Computed values

Pb4Cd3TeS2Se4 in Cm by SevenNet-l3i5 (machine-learned potential) → unit cell volume (28 atoms) 783.4 Å³
SrPbLaTaO6 in Cm by SevenNet-0 (machine-learned potential) → unit cell volume 313.8 Å³, number of atoms in the cell 20
K9Rh2O9 in P1 by r2SCAN → unit cell volume 376.2 Å³, number of atoms in the cell 20
RbLiPb2Cl6 in R3 by r2SCAN+rVV10 → unit cell volume (hexagonal axes) 889.5 Å³, number of atoms in the cell 30
Zn8Sc15RhO32 in R-3m by HSE06 → unit cell volume (hexagonal axes, 168 atoms) 1984 Å³
Mo2RuCo5 in Amm2 by PBEsol → unit cell volume (Z = 2) 185.7 Å³
VWO5 in Amm2 by CHGNet 0.3.0 (machine-learned potential) → unit cell volume (Z = 2) 185.8 Å³
BaCu2SiSe2Te2 in C2 by r2SCAN → unit cell volume 441.5 Å³, number of formula units Z 2
wurtz-stannite MgCu2SiSe4 by PBEsol → unit cell volume 346.2 Å³, number of atoms in the cell 16
MgAu2ZnGa in P3m1 by r2SCAN → unit cell volume 91.18 Å³, number of formula units Z 1
HgZnSTe in R3m by Stillinger-Weber (force field) → unit cell volume (hexagonal axes) 631.4 Å³, number of formula units Z 6
hexagonal manganese monoantimonide by PBEsol → unit cell volume 78.24 Å³, number of formula units Z 2
B2 MnPd in Pm-3m by PBEsol (remark: not the ground state) → unit cell volume 29.02 Å³, number of formula units Z 1, volume per atom 14.51 Å³
Mg2BN2F in Imm2 by r2SCAN → unit cell volume (12 atoms) 158.8 Å³
YCrRh6 in P4/mmm by HSE06 → unit cell volume (8 atoms) 115.5 Å³
SnGeBi2Te5 in R3m by rev-vdW-DF2 → unit cell volume (hexagonal axes, Z = 3) 894.3 Å³, volume per atom 33.12 Å³